- Na2PtRh2O6 (C2/m): DFT-r2SCAN NN Pt–O separation 2.03 Å, NN Rh–O separation 2.05 Å, NN Na–O separation 2.39 Å
- SrRh$_{2}$SnBi (P4/nmm, tetragonal): DFT-r2SCAN NN Rh–Sn separation 2.66 Å, NN Rh–Bi separation 2.71 Å, NN Sr–Bi separation 3.47 Å
- Cs$_{2}$K$_{2}$BeP$_{2}$ (R$\bar{3}$m, rhombohedral): r²SCAN+rVV10 NN Be–P separation 1.98 Å, NN K–P separation 3.40 Å, NN Cs–P separation 3.57 Å
- Y6RuGa2 (P-62m): DFT-r2SCAN NN Y–Ru separation 2.92 Å, NN Y–Ga separation 2.99 Å
- CoIn$_{2}$IO$_{8}$ (Cmmm, orthorhombic): DFT-r2SCAN NN Co–O separation 1.84 Å, NN I–O separation 1.88 Å, NN In–O separation 2.10 Å
- monoclinic SrPuI4 (No. 12): r²SCAN+rVV10 NN Pu–I separation 3.22 Å, NN Sr–I separation 3.27 Å
- Sc$_{2}$HfPd$_{3}$ (Cmmm, orthorhombic): DFT-r2SCAN NN Hf–Pd separation 2.75 Å, NN Sc–Pd separation 2.85 Å
- Sc$_{2}$Ru$_{3}$Sn$_{5}$ (I$\bar{4}$3m, cubic): DFT-r2SCAN NN Ru–Sn separation 2.63 Å, NN Sc–Ru separation 2.88 Å
- C$_{12}$H$_{10}$Cl$_{2}$N$_{2}$O$_{4}$Pd (P$\bar{1}$, triclinic): r²SCAN+rVV10 NN H–O separation 1.01 Å, NN H–C separation 1.08 Å, NN C–O separation 1.23 Å, NN N–C separation 1.34 Å, nearest-neighbour spacing d(C–C) 1.38 Å, NN N–Pd separation 2.01 Å
- KS$_{3}$ (P2$_{1}$/c, monoclinic): r²SCAN+rVV10 nearest-neighbour spacing d(S–S) 2.03 Å, NN K–S separation 3.10 Å
- Gd$_{2}$SCl$_{4}$ (C2/c, monoclinic): DFT-r2SCAN NN Gd–Cl separation 2.74 Å, NN Gd–S separation 2.76 Å
- ZrCoSi (Pnma, orthorhombic): DFT-r2SCAN NN Co–Si separation 2.33 Å, NN Zr–Co separation 2.75 Å
- BaLa$_{5}$Zn$_{4}$ (P4/mmm, tetragonal): DFT-r2SCAN NN La–Zn separation 3.17 Å, nearest-neighbour spacing d(Ba–Ba) 3.81 Å
- La8Co3Ni2 (C2/m): DFT-r2SCAN NN La–Co separation 2.64 Å, NN La–Ni separation 2.73 Å
- Ba2MgAu2 (Ibam): DFT-r2SCAN NN Mg–Au separation 2.79 Å, NN Ba–Au separation 3.23 Å
- FePd$_{14}$Pt (Amm2, orthorhombic): DFT-r2SCAN NN Fe–Pd separation 2.72 Å, nearest-neighbour spacing d(Pd–Pd) 2.73 Å, NN Pd–Pt separation 2.73 Å
- C$_{2}$H$_{8}$Br$_{2}$N$_{4}$S$_{2}$Se (P2$_{1}$/c, monoclinic): r²SCAN+rVV10 NN H–N separation 1.01 Å, NN C–N separation 1.31 Å, NN C–S separation 1.76 Å, NN Se–S separation 2.24 Å, NN H–Br separation 2.36 Å
- AgZn$_{2}$WO$_{6}$ (C2/m, monoclinic): DFT-r2SCAN NN W–O separation 1.85 Å, NN Zn–O separation 1.88 Å, NN Ag–O separation 2.14 Å
- Ni3Rh2Pt3 (Immm): DFT-r2SCAN NN Ni–Rh separation 2.63 Å, NN Ni–Pt separation 2.64 Å
- BaSrFe$_{2}$O$_{6}$ (P4/mmm, tetragonal): r²SCAN+U NN Fe–O separation 1.92 Å, NN Sr–O separation 2.71 Å, NN Ba–O separation 2.76 Å
- Ti5Ga4 (P63/mcm): DFT-r2SCAN NN Ti–Ga separation 2.58 Å, nearest-neighbour spacing d(Ti–Ti) 2.71 Å
- Cs$_{2}$LiAuCl$_{6}$ (I4/mmm, tetragonal): r²SCAN+rVV10 NN Li–Cl separation 2.25 Å, NN Au–Cl separation 2.31 Å, NN Cs–Cl separation 3.61 Å
- Hf$_{4}$CP$_{2}$N (P$\bar{3}$m1, trigonal): DFT-r2SCAN NN Hf–N separation 2.31 Å, NN Hf–C separation 2.32 Å, NN Hf–P separation 2.61 Å
- CuAgAuAl (F$\bar{4}$3m, cubic): DFT-r2SCAN NN Ag–Al separation 2.69 Å, NN Cu–Ag separation 2.69 Å, NN Cu–Au separation 2.69 Å